Simulation summary

With r²SCAN, we obtain for Ba2PdZn3Ga4 [P-4m2] a unit-cell volume (10 atoms) of 218.5 Å³.
With EAM (force field), we obtain for CoCu6 [R-3m] a unit cell volume (hexagonal axes) of 246.1 Å³ and a number of atoms in the cell of 21.
With r2SCAN+D3(BJ)-ATM, we obtain for bismuthinite (Bi2S3) a unit-cell volume of 504.5 Å³, a number of formula units Z of 4 and a volume per atom of 25.23 Å³.
With r2SCAN+U, we obtain for Rb2CuCl2F2 [I4/mmm] a conventional cell volume of 301.7 Å³ and a number of atoms in the cell of 14.
Calculations on tetragonal scheelite BiVO4 [I41/a] with optB88-vdW yield a volume of the unit cell (Z = 4) of 310.8 Å³.
With GGA-PBEsol, we obtain for SbGa3Se4Te2 [Cm] a volume of the conventional unit cell of 566.1 Å³ and a number of atoms in the cell of 20.
With PET-OMat-S+D3(BJ) (machine-learned potential), we obtain for Cs4IrS4 [C2/m] (remark: not the ground state) a conventional cell volume of 627.6 Å³ and a number of formula units Z of 2.
With MACE-MPA-0 (machine-learned potential), we obtain for NiCoB2 [Pmn2_1] a unit-cell volume (Z = 2) of 62.94 Å³.
With PBEsol+D3(BJ), we obtain for CsZn4P3 [P4/mmm] a cell volume V of 156.1 Å³ and a number of formula units Z of 1.
Calculations on MgPTe3 [C2/m] with r2SCAN+rVV10 yield a volume of the unit cell (20 atoms) of 610.2 Å³ and a volume per atom of 30.51 Å³.
With r²SCAN, we obtain for Li4Ge3SiO10 [P1] a cell volume of 222.7 Å³ and a number of atoms in the cell of 18.
Calculations on alpha-Cs3Sb2Cl9 [P321] with HSE06+D3 yield a conventional cell volume (14 atoms) of 448.0 Å³.
With r2SCAN+rVV10, we obtain for Mg2Ga2Se5 [P-3m1] a unit cell volume of 208.7 Å³ and a number of formula units Z of 1.
With PET-OMat-S (machine-learned potential), we obtain for ZrIrAs [P-43m] a volume of the unit cell of 244.5 Å³ and a number of formula units Z of 4.
Calculations on AgAu2VSe4 [P-42m] with GGA-PBEsol yield a volume of the unit cell (8 atoms) of 214.9 Å³ and a volume per atom of 26.87 Å³.
With vdW-DF-cx, we obtain for L21 Cu2ZnAl [Fm-3m] a unit cell volume of 201.5 Å³ and a number of formula units Z of 4.
Calculations on V6O13 [C2/m] with r2SCAN+U yield a cell volume V of 434.7 Å³ and a number of atoms in the cell of 38.
Calculations on CuNi5O8 [R-3m] with PBE+U yield a cell volume (hexagonal axes, 42 atoms) of 424.6 Å³ and a volume per atom of 10.11 Å³.
Calculations on In2GaAlN4 [Cm] with GFN1-xTB (tight binding) yield a volume of the conventional unit cell of 238.0 Å³, a number of formula units Z of 2 and a volume per atom of 14.87 Å³.
Calculations on Sr3ZrHfTiO9 [Amm2] with RPBE yield a unit cell volume (30 atoms) of 420.6 Å³.
Calculations on hcp Mg [P63/mmc] with PET-OMAD-S (machine-learned potential) yield a volume of the conventional unit cell of 44.83 Å³ and a number of atoms in the cell of 2.
With r2SCAN+rVV10, we obtain for NaPb14GdS16 [Fmm2] a unit cell volume of 3311 Å³ and a number of atoms in the cell of 128.
Calculations on Re3TiS4Te4 [R3m] with MACE-MPA-0 (machine-learned potential) yield a unit cell volume (hexagonal axes, 36 atoms) of 803.4 Å³.
With r2SCAN+U+rVV10, we obtain for Rb2NaTiBr6 [C2/m] a volume of the unit cell (Z = 2) of 622.8 Å³ and a volume per atom of 31.14 Å³.